{"formula": "lanthanum arsenide (La₄As₃)", "sg": "I4̄3d", "xc": "r²SCAN+rVV10", "total spin moment per formula unit [μB]": 0.00}
{"formula": "Rb3NaMg4H12", "sg": "Im-3m", "xc": "r2SCAN meta-GGA", "total spin moment per formula unit [μB]": 0.00}
{"formula": "vanadium telluride (VTe)", "sg": "Cmcm", "xc": "AM05", "total spin moment per formula unit [μB]": 0.00}
{"formula": "manganese arsenide (MnAs₂)", "sg": "Pnnm", "xc": "r2SCAN meta-GGA", "total spin moment per formula unit [μB]": 0.00}